Simulation summary

| crystal | symmetry | system | theory | remark | result |
|---|---|---|---|---|---|
| Ca6GaN5 | P6_3/mcm, No. 193 | Ca on the Ga site (CaGa), in the growth environment that most promotes this defect | r²SCAN with HSE06 band edges | - | formation energy with Fermi level at valence band top (charge +2) 1.71 eV; formation energy with Fermi level at valence band top (charge +1) 2.91 eV; formation energy with Fermi level at valence band top (charge 0) 3.31 eV; formation energy with Fermi level at valence band top (charge -1) 4.13 eV |
| Si2Te | Cmcm, No. 63 | - | SCAN | - | density of states within about 0.2 eV of the Fermi level 0.078 states/eV per atom |
| NbSn3Te5 | P-1, No. 2 | - | r²SCAN+rVV10 | - | net magnetic moment 0.00 μB per atom |
| F-43m cadmium selenide (100) on top of F-43m aluminum antimonide (100), fit 2 | - | - | HSE06 | this method missed its lab check | conduction offset (film less substrate) -1.07 eV |
| Sc3PS2 | P-3m1 | - | r2SCAN | - | resistivity times mean free path along worst axis 11.8 ×10⁻¹⁶ Ω m² |
| Ag2BeSnSe4 | I-4 | Cr on Sn's site | r²SCAN+rVV10 with HSE06 band edges | - | zero phonon line (hole capture at charge -1) 1.05 eV; relaxation energy (hole capture at charge -1) 0.22 eV; mean phonon energy (hole capture at charge -1) 22 meV; lower bound on the Huang Rhys factor (hole capture at charge -1) 9.8; classical barrier to nonradiative capture (hole capture at charge -1) 0.80 eV; emission peak if radiative (hole capture at charge -1) 0.83 eV |
| Ag3In2 | Fddd, No. 70 | - | LAK | doubtful: it includes the strain energy of another functional's geometry | formation energy 0.10 eV per atom |
| HoO2TeY | P2_1/m, No. 11 | - | r2SCAN | - | field gradient Vzz (Y) 6.14 ×10²¹ V/m²; field gradient's asymmetry (Y) 0.23; field gradient Vzz (Te) 5.16 ×10²¹ V/m²; field gradient's asymmetry (Te) 0.70 |
| Br8CuKY2 | P-1, No. 2 | - | HSE06 | - | calculated least direct gap 3.43 eV; calculated band gap with spin-orbit coupling 3.41 eV |
| AgBeCl3 | P2_1/c, No. 14 | - | r²SCAN+rVV10 | - | energy above hull 38 meV/atom; cohesive energy 3.45 eV/atom; density 3.34 g/cm³ |
| Nb2Ga3Pd3 | C222 | - | HSEsol | - | volume 15.2 Å³ per atom |
| AlGePSr2 | P2_1/m, No. 11 | N atom occupying a Ge lattice site (NGe) | HSE06 | further charges may be stable | transition level above valence band (+1/-1) 0.59 eV; transition level below conduction band (+1/-1) 0.10 eV |